DFT results

Q: What does r²SCAN+U give for Na5CeO4 (C2/m)?
A: The E above hull is 28 meV atom⁻¹, the DOS at the Fermi level is 0.08 per eV per atom, the bare linear specific-heat coefficient γ_b is 1.9 mJ/(mol K²) and the mass density is 3.11 g/cm^3.

Q: What does r2SCAN meta-GGA give for Y3MgPt12 (P4/mmm)?
A: The E above hull is 7 meV atom⁻¹, the E_coh is 6.08 eV atom⁻¹, the DOS at the Fermi level is 0.77 per eV per atom, the bare linear specific-heat coefficient γ_b is 29.1 mJ/(mol K²), the mass density is 16.37 g/cm^3 and the formation energy per atom including spin-orbit coupling is -0.901 eV atom⁻¹.

Task: estimate the r²SCAN+rVV10 result for GeTaTe6 (C2/m).
Answer: E above hull 16 meV atom⁻¹, E_coh 3.62 eV atom⁻¹, DOS at the Fermi level 0.41 per eV per atom, bare linear specific-heat coefficient γ_b 7.84 mJ/(mol K²), mass density 7.24 g/cm^3 and formation energy per atom including spin-orbit coupling -0.181 eV atom⁻¹

Task: estimate the r2SCAN meta-GGA result for ZrTiC (C2/m).
Answer: E above hull 49 meV atom⁻¹, E_coh 6.70 eV atom⁻¹, DOS at the Fermi level 0.64 per eV per atom, bare linear specific-heat coefficient γ_b 4.56 mJ/(mol K²) and mass density 5.49 g/cm^3